{"compound": "Ti6TaIr5", "space_group": "Immm", "method": "r²SCAN", "field gradient Vzz (Ta) [×10²¹ V/m²]": 6.81, "field gradient's asymmetry (Ta)": 0.65, "quadrupole coupling size (Ta) [MHz]": 522, "highest NQR line (Ta) [MHz]": 107}
{"compound": "LaPd3P", "space_group": "Aea2", "method": "r²SCAN", "field gradient Vzz (P) [×10²¹ V/m²]": -0.76, "field gradient's asymmetry (P)": 0.72}
{"compound": "YIrAl4Si2", "space_group": "P4/mmm", "method": "r²SCAN", "field gradient Vzz (Y) [×10²¹ V/m²]": 3.30, "field gradient's asymmetry (Y)": 0.00, "field gradient Vzz (Al) [×10²¹ V/m²]": -3.48, "field gradient's asymmetry (Al)": 0.84, "quadrupole coupling size (Al) [MHz]": 12.3, "highest NQR line (Al) [MHz]": 3.35}
{"compound": "Ca2Rh4InAs3", "space_group": "P-4m2", "method": "r²SCAN", "field gradient Vzz (Ca) [×10²¹ V/m²]": 1.12, "field gradient's asymmetry (Ca)": 0.71, "quadrupole coupling size (Ca) [MHz]": 1.10, "highest NQR line (Ca) [MHz]": 0.224, "field gradient Vzz (In) [×10²¹ V/m²]": -11.9, "field gradient's asymmetry (In)": 0.00}
{"compound": "Ba2SrYSe4", "space_group": "P2/m", "method": "r2SCAN+rVV10", "field gradient Vzz (Sr) [×10²¹ V/m²]": 1.83, "field gradient's asymmetry (Sr)": 0.45, "quadrupole coupling size (Sr) [MHz]": 13.5, "highest NQR line (Sr) [MHz]": 2.21, "field gradient Vzz (Y) [×10²¹ V/m²]": 1.32, "field gradient's asymmetry (Y)": 0.81}
{"compound": "NbClF8", "space_group": "Pcca", "method": "r2SCAN+rVV10", "field gradient Vzz (Nb) [×10²¹ V/m²]": -6.80, "field gradient's asymmetry (Nb)": 0.07, "quadrupole coupling size (Nb) [MHz]": 52.6, "highest NQR line (Nb) [MHz]": 8.77, "field gradient Vzz (Cl) [×10²¹ V/m²]": -78.5, "field gradient's asymmetry (Cl)": 0.19}
{"compound": "FeAgAl2", "space_group": "P4/mmm", "method": "r²SCAN", "field gradient Vzz (Fe) [×10²¹ V/m²]": 3.66, "field gradient's asymmetry (Fe)": 0.00, "field gradient Vzz (Ag) [×10²¹ V/m²]": -1.22, "field gradient's asymmetry (Ag)": 0.00, "field gradient Vzz (Al) [×10²¹ V/m²]": 0.89, "field gradient's asymmetry (Al)": 0.00}
{"compound": "C12H13NO3S", "space_group": "P21", "method": "r2SCAN+rVV10", "field gradient Vzz (N) [×10²¹ V/m²]": -8.30, "field gradient's asymmetry (N)": 0.34, "quadrupole coupling size (N) [MHz]": 4.10, "highest NQR line (N) [MHz]": 3.42, "field gradient Vzz (S) [×10²¹ V/m²]": 18.0, "field gradient's asymmetry (S)": 0.97}